Task: estimate the r2SCAN+rVV10 result for Si3B4O12 (C2, no. 5).
Answer: cell volume (38 atoms) 434.3 Å³ and volume per atom 11.43 Å³

Task: estimate the PBEsol result for Mg2CdZnSe2S2 (C2).
Answer: volume of the unit cell 380.8 Å³ and number of formula units Z 2

Q: What does PET-MAD-S 1.6 (machine-learned potential) give for Cu2ZnSiO4 (C2/m, no. 12)?
A: The volume of the unit cell (16 atoms) is 165.4 Å³.

Task: estimate the r2SCAN result for TaWCuAl3 (P63mc).
Answer: cell volume V (12 atoms) 171.8 Å³ and volume per atom 14.32 Å³

Task: estimate the PBE result for the vanadium molybdenum boride V2MoB6 (P6/mmm, no. 191).
Answer: cell volume (Z = 1) 73.44 Å³

Q: What does r2SCAN give for Ba5Ga6O14 (Cmc21)?
A: The cell volume V is 1621 Å³ and the number of atoms in the cell is 100.

Task: estimate the r2SCAN result for fluorite-type purple gold.
Answer: volume of the unit cell (12 atoms) 217.1 Å³

Q: What does PBEsol give for ScAu2 intermetallic (I4/mmm, no. 139)?
A: The unit cell volume (Z = 2) is 107.0 Å³.

Task: estimate the r2SCAN result for the copper ruthenium fluoride CuRuF6 (P-1, no. 2).
Answer: conventional cell volume 99.04 Å³ and number of atoms in the cell 8

Task: estimate the LDA result for SnGe3Si6 (Imm2, no. 44).
Answer: cell volume V 426.4 Å³ and number of atoms in the cell 20

Task: estimate the MACE-MPA-0 (machine-learned potential) result for KYSiSe2S2 (P21, no. 4).
Answer: cell volume V (14 atoms) 384.2 Å³

Q: What does r2SCAN give for Ni3Pb2S2 (R-3m)?
A: The volume of the conventional unit cell (hexagonal axes, Z = 3) is 373.6 Å³ and the volume per atom is 17.79 Å³.

Task: estimate the PBEsol result for Zr6Sc2Si (Immm).
Answer: unit cell volume (Z = 2) 379.0 Å³

Task: estimate the HSE06 result for the sodium gallium germanide NaGaGe (P63/mmc, no. 194).
Answer: cell volume V (6 atoms) 143.3 Å³

Task: estimate the r2SCAN+rVV10 result for BaFeGaSe4 (P1).
Answer: unit cell volume 393.3 Å³ and number of atoms in the cell 14

Task: estimate the r2SCAN result for ScNiSn intermetallic (Pnma, no. 62).
Answer: volume of the unit cell (12 atoms) 215.9 Å³

Task: estimate the SevenNet-l3i5 (machine-learned potential) result for AsAuF6 (Fm-3m, no. 225).
Answer: volume of the conventional unit cell 621.0 Å³ and number of atoms in the cell 32

Q: What does PET-MAD-S 1.6+D3(BJ) (machine-learned potential) give for the indium gallium arsenide In2Ga3As5 (R3m, no. 160)?
A: The cell volume (hexagonal axes) is 740.5 Å³ and the number of formula units Z is 3.

Task: estimate the r2SCAN result for CoAl4 intermetallic (Imma, no. 74).
Answer: unit-cell volume (Z = 4) 304.2 Å³ and volume per atom 15.21 Å³

Task: estimate the PBEsol result for the copper rhodium fluoride CuRhF6 (P-31c, no. 163).
Answer: volume of the conventional unit cell (Z = 2) 182.8 Å³

Q: What does r2SCAN+rVV10 give for PbAmI4 (C2/m)?
A: The cell volume is 510.6 Å³ and the number of atoms in the cell is 12.

Q: What does vdW-DF2 give for zinc blende beryllium sulphide (F-43m, no. 216)?
A: The volume of the unit cell is 119.9 Å³ and the number of atoms in the cell is 8.

Task: estimate the GFN1-xTB (tight binding) result for CuAu-ordered Ga2PAs.
Answer: conventional cell volume 92.70 Å³, number of formula units Z 1 and volume per atom 23.17 Å³

Q: What does r2SCAN give for Mg3Pb5S7Se (R3m, no. 160)?
A: The unit cell volume (hexagonal axes, Z = 3) is 1128 Å³.